Calculated properties

We ran AM05 on cubic GaNi3 (Pm-3m) and found that its cell volume V (4 atoms) is 43.78 Å³. We ran PBEsol on InHf5N4 (C2/m) and found that its conventional cell volume is 277.8 Å³, its number of atoms in the cell is 20 and its volume per atom is 13.89 Å³. We ran r2SCAN+D3(BJ) on PtS2 (R-3m) and found that its unit cell volume (hexagonal axes, Z = 3) is 197.0 Å³. When rhombohedral MoAl4 (R-3m) is calculated with r2SCAN, the unit cell volume (hexagonal axes) is 237.5 Å³ and the number of formula units Z is 3. We ran r2SCAN+D3(BJ) on triclinic C2H7N3Se2 (P-1) and found that its unit cell volume is 291.4 Å³ and its number of formula units Z is 2. When rhombohedral NbMoCN (R3m) is calculated with HSE06, the cell volume (hexagonal axes, Z = 3) is 127.1 Å³. When monoclinic AgCaO2 (C2/m) is calculated with r2SCAN, the conventional cell volume (8 atoms) is 109.7 Å³. When orthorhombic PbGeAs2 (Fdd2) is calculated with PBEsol (remark: doubtful), the unit-cell volume is 777.9 Å³, the number of formula units Z is 8 and the volume per atom is 24.31 Å³. When monoclinic Sr2Fe2F9 (P2_1) is calculated with PBE+U, the unit cell volume is 381.4 Å³, the number of atoms in the cell is 26 and the volume per atom is 14.67 Å³. When Ce2AsCl2I (P4mm) is calculated with PET-OMat-S (machine-learned potential), the unit-cell volume (Z = 1) is 161.0 Å³. When Ag2RhSnSe4 (P2/m) is calculated with r2SCAN, the volume of the conventional unit cell is 168.1 Å³, the number of formula units Z is 1 and the volume per atom is 21.01 Å³. We ran PBEsol on tetragonal Au4Pd2InBi (P4/mmm) and found that its cell volume V is 143.5 Å³, its number of formula units Z is 1 and its volume per atom is 17.93 Å³.